GFN1-xTB (tight binding) run on hexagonal-diamond Ge [P63/mmc] finished: cell volume V = 97.40 Å³, number of atoms in the cell = 4, volume per atom = 24.35 Å³
MACE-MPA-0+D3(BJ) (machine-learned potential) run on BiSbTe3 [R3m] finished: cell volume (hexagonal axes) = 490.9 Å³, number of formula units Z = 3
PBEsol run on HfTiGe2 [P4/mmm] finished: unit cell volume (4 atoms) = 72.90 Å³, volume per atom = 18.23 Å³
r²SCAN+D3(BJ) run on TiMo2S8 [P-3m1] finished: cell volume (Z = 1) = 258.6 Å³
PBEsol run on inverse Heusler Mn2CoAl [F-43m] (remark: doubtful) finished: conventional cell volume = 180.3 Å³, number of atoms in the cell = 16
vdW-DF run on AlB5As6 [Amm2] (remark: doubtful: it relaxed to a cell whose proportions differ from the given one's by over 8%) finished: conventional cell volume (Z = 2) = 525.9 Å³
r2SCAN run on La2Ge2NH [R3m] finished: unit cell volume (hexagonal axes, Z = 3) = 364.7 Å³, volume per atom = 20.26 Å³
HSE06 run on TaBi3O7 [C222_1] finished: cell volume V = 653.0 Å³, number of atoms in the cell = 44, volume per atom = 14.84 Å³